DFT results

At the r2SCAN+rVV10 level, triclinic C<sub>12</sub>H<sub>9</sub>Br<sub>2</sub>NO<sub>2</sub>S [No. 2] shows a ΔE(VB1–VB2) of 0.03 eV.